DFT results

crystal; space group; functional; remark; result
Ba4Ca2In4NOF25; Pm; DFT-r2SCAN; -; total spin moment 0.00 μB per formula unit
VWS2Se2; P-6m2; PBE+D3(BJ); -; net moment 0.69 μB/formula unit
Li2BaCl4; I422; DFT-r2SCAN; -; net moment per formula unit 0.00 μB
Li3NiN; Pm-3m; DFT-PBEsol; the magnetic order is undecided; total magnetization per formula unit 0.00 μB
FeInB2O6; R-3; r²SCAN+U; -; total magnetic moment 0.00 μB per formula unit
spinel Co3O4; -; optB88-vdW; not the ground state; net moment 3.00 μB/formula unit
VScO2Cl2; Pmm2; rev-vdW-DF2; other calculations of this phase find no net moment; total magnetic moment 2.00 μB/formula unit
NaGe2N3; Cc; DFT-r2SCAN; -; total spin moment 0.00 μB/formula unit
ZnCdPrKS4; P3m1; DFT-r2SCAN; 4f moments left out; net moment 0.00 μB/formula unit
Mn3Fe13; P4/mmm; WC; another spin order may be lower; magnetic moment per formula unit 30.50 μB
In2MoO6; P63/mcm; DFT-r2SCAN; -; total magnetization per formula unit 0.00 μB
Zn3Pd2Ba3; Cmcm; DFT-r2SCAN; -; total magnetic moment 0.00 μB per formula unit
Bi2KTe4; P4/mmm; vdW-DF-cx; -; total spin moment per formula unit 0.00 μB
CuSrSi; P63/mmc; DFT-r2SCAN; -; magnetic moment 0.00 μB per formula unit
Co7Ge4; Cmcm; DFT-r2SCAN; -; total spin moment per formula unit 8.34 μB
GdFe2; F-43m; DFT-PBEsol; another spin order may be lower; net moment 3.03 μB/formula unit
NiPtCoCu; Pmmm; DFT-PBE; another spin order may be lower; magnetic moment 2.69 μB/formula unit
Al2Sr; I41/amd; DFT-r2SCAN; -; net magnetic moment 0.00 μB/formula unit
Mn2Ba3O8; R-3m; DFT-r2SCAN; -; total spin moment per formula unit 0.00 μB
VWZr2S8; Pmm2; r²SCAN+D3(BJ); another spin order may be lower; total magnetic moment 1.04 μB per formula unit
NiPdCoFe3; Amm2; DFT-PBE; another spin order may be lower; total magnetic moment 10.65 μB per formula unit
Co5MnSc6; Immm; DFT-r2SCAN; -; magnetic moment 4.75 μB per formula unit
Co3Ni2O8; Imm2; DFT-r2SCAN; the magnetic order is undecided; magnetic moment per formula unit 0.00 μB
CoNiCu; Imm2; DFT-PBE; another spin order may be lower; net moment 2.38 μB/formula unit